HSE06+SOC predicts that holes in GeS (No. 11) has an absolute Seebeck coefficient S(T = 300 K) at doping level N = 1e+18 cm⁻³ of 374 μV/K, an absolute Seebeck coefficient S(T = 300 K) at doping level N = 1e+19 cm⁻³ of 188 μV/K, an absolute Seebeck coefficient S(T = 300 K) at doping level N = 1e+20 cm⁻³ of 63 μV/K and an absolute Seebeck coefficient S(T = 300 K) at doping level N = 1e+21 cm⁻³ of 52 μV/K. r2SCAN+SOC predicts that holes in Mg2Ga2Se5 (P-3m1) (remark: The undoped crystal's own electrons and holes change the coefficient by 10 μV/K or more up to 10¹⁸ per cm³ at 900 K, and the second set's often at heavier doping and lower temperature too. Those values hang on the gap, and on giving electrons and holes the same relaxation time. r2SCAN usually makes a gap too narrow. HSE06 gives these bands a gap of 1.24 eV) has a maximum power factor divided by relaxation time at 300 K of 5.8 ×10¹⁰ W/(m K² s), a maximum power factor divided by relaxation time at 600 K of 17 ×10¹⁰ W/(m K² s) and a maximum power factor divided by relaxation time at 900 K of 30 ×10¹⁰ W/(m K² s).